Computed values

Crystal	Symmetry	System	Functional	Result	observed
half-Heusler MgPtSb	-	-	r2SCAN	cell length a 6.293 Å; mass density 9.093 g/cm³; mean nearest-neighbour distance 2.725 Å; average distance between Pt and its 8 nearest neighbours 2.725 Å	a = 6.263 Å (filled zincblende type)
YPd$_{2}$Al	R$\bar{3}$m	-	r2SCAN	cell length a 4.383 Å; lattice constant c 13.58 Å; mass density 7.247 g/cm³; mean nearest-neighbour distance 2.684 Å	-
β-Si3N4	P63/m	Rh substituting for Si, 1 in 18	HSE06	cell length a 7.579 Å; lattice constant c 2.917 Å; average of the 4 shortest interatomic distances from the doping site 1.940 Å; change in average atomic volume 1.213 %	-
Sc$_{9}$In$_{3}$O$_{2}$	P$\bar{3}$m1	-	r2SCAN	cell length a 6.314 Å; lattice constant c 7.755 Å	-